First-principles data

orthorhombic Au₂CdGeTe₄ (Amm2, orthorhombic) was studied in r²SCAN, where its unit cell volume (Z = 2) equals 508.7 Å³.

Within r2SCAN+rVV10, orthorhombic FeSeO₄ (iron(II) selenate) (Cmcm, orthorhombic) (remark: not the ground state) is found to have a unit cell volume (24 atoms) of 271.6 Å³.

tetragonal ZnTe (zinc telluride) (P4₂/mnm, tetragonal) was studied in r2SCAN+rVV10, where its unit cell volume equals 237.3 Å³, its number of atoms in the cell equals 8 and its volume per atom equals 29.66 Å³.

Within r²SCAN, Ba2YPaO6 (P21/c) is found to have a unit cell volume (20 atoms) of 334.6 Å³.

tetragonal GaBN₂ (P4̄m2, tetragonal) was studied in LDA, where its unit cell volume equals 33.44 Å³, its number of formula units Z equals 1 and its volume per atom equals 8.359 Å³.

orthorhombic sodium tantalum tungsten nitride NaTaWN₄ (Pna2₁, orthorhombic) was studied in r²SCAN, where its unit cell volume (Z = 4) equals 487.5 Å³ and its volume per atom equals 17.41 Å³.

Within r2SCAN+rVV10, rhombohedral thallium indium phosphide TlIn₇P₈ (R3m, rhombohedral) is found to have a unit cell volume (hexagonal axes) of 1244 Å³ and a number of formula units Z of 3.

Within r²SCAN, orthorhombic CaLaCd₄ intermetallic (Imm2, orthorhombic) is found to have a unit cell volume of 322.2 Å³ and a number of atoms in the cell of 12.

Within r²SCAN, tetragonal MnCoNiSn intermetallic (P4/nmm, tetragonal) is found to have a unit cell volume of 108.2 Å³ and a number of atoms in the cell of 8.

trigonal Cd₂HgSe₂Te (P3m1, trigonal) was studied in r²SCAN, where its unit cell volume (Z = 1) equals 186.2 Å³.

Within r²SCAN, hexagonal LaYO₃ (lanthanum yttrium oxide) (P6₃/mmc, hexagonal) is found to have a unit cell volume (Z = 2) of 167.1 Å³.

Within PET-MAD-S 1.6 (machine-learned potential), SrCaO4 (C2) is found to have a unit cell volume of 166.5 Å³, a number of formula units Z of 2 and a volume per atom of 13.88 Å³.

Within r²SCAN, monoclinic Y₂PdPb intermetallic (P2₁/m, monoclinic) is found to have a unit cell volume (8 atoms) of 206.6 Å³.

tetragonal scandium indium aluminum nitride ScInAlN₃ (I4mm, tetragonal) was studied in PET-OMat-S (machine-learned potential), where its unit cell volume (12 atoms) equals 134.4 Å³.

rhombohedral hafnium indium carbide Hf₂In₅C (R3̄m, rhombohedral) was studied in r2SCAN+rVV10, where its unit cell volume (hexagonal axes) equals 513.6 Å³ and its number of atoms in the cell equals 24.

monoclinic aluminum tungsten molybdenum oxide Al₇W₈MoO₃₂ (Cm, monoclinic) was studied in r2SCAN+U, where its unit cell volume (Z = 2) equals 976.3 Å³ and its volume per atom equals 10.17 Å³.

orthorhombic BaCaGa₄ intermetallic (Imm2, orthorhombic) was studied in r²SCAN, where its unit cell volume equals 283.6 Å³ and its number of formula units Z equals 2.

C (R-3m) was studied in LDA, where its unit cell volume (hexagonal axes, 12 atoms) equals 106.4 Å³.

Within PET-MAD-S 1.6 (machine-learned potential), monoclinic Ba₂Ca₂Cu₄BiSb₃ (Cm, monoclinic) is found to have a unit cell volume of 635.7 Å³ and a number of formula units Z of 2.

2H-vanadium ditelluride was studied in BEEF-vdW, where its unit cell volume equals 164.2 Å³, its number of atoms in the cell equals 6 and its volume per atom equals 27.37 Å³.

Within PET-OMat-S (machine-learned potential), orthorhombic Cs₂Rb₂NaAg₃S₄ (Fmm2, orthorhombic) is found to have a unit cell volume of 1359 Å³ and a number of formula units Z of 4.

monoclinic potassium promethium samarium telluride K₃Pm₂SmTe₆ (C2/m, monoclinic) was studied in r2SCAN+rVV10, where its unit cell volume (Z = 2) equals 871.0 Å³.

Within PET-MAD-S 1.6 (machine-learned potential), hexagonal yttrium ruthenium silicide YRu₃Si₂ (P6/mmm, hexagonal) is found to have a unit cell volume of 95.14 Å³ and a number of formula units Z of 1.

Within WC, monoclinic rubidium gold silver selenide Rb₂AuAgSe₂ (C2/m, monoclinic) is found to have a unit cell volume (12 atoms) of 428.4 Å³.